DFT results

We ran DFT (r2SCAN) on tetragonal AgNi4Pt5 [P4/mmm, tetragonal] and found that its permittivity at 633 nm (ε1) is -14 and its permittivity at 633 nm (ε2) is 21.
We ran DFT (r2SCAN) on orthorhombic PtRh3V12 [Pmmm, orthorhombic] and found that its permittivity at 633 nm (ε1) is -14 and its permittivity at 633 nm (ε2) is 42.
When cubic AlCDy3 [Pm-3m, cubic] is calculated with DFT (r2SCAN), the permittivity at 633 nm (ε1) is 12 and the permittivity at 633 nm (ε2) is 17.
We ran DFT (r2SCAN) on cubic InIrRhSc [F-43m, cubic] and found that its permittivity at 633 nm (ε1) is -2.5 and its permittivity at 633 nm (ε2) is 13.
When Y4BeI5 [C2/m] is calculated with r2SCAN+rVV10, the permittivity at 633 nm (ε1) is 5.3 and the permittivity at 633 nm (ε2) is 4.8.
We ran DFT (r2SCAN) on orthorhombic As2NiV [Pnma, orthorhombic] and found that its permittivity at 633 nm (ε1) is 8.5 and its permittivity at 633 nm (ε2) is 21.
When Sn3AsTe2 [I4/mmm] is calculated with r2SCAN+rVV10, the permittivity at 633 nm (ε1) is -21 and the permittivity at 633 nm (ε2) is 48.
When orthorhombic B4Mn2Ta [Immm, orthorhombic] is calculated with DFT (r2SCAN), the permittivity at 633 nm (ε1) is 1.7 and the permittivity at 633 nm (ε2) is 25.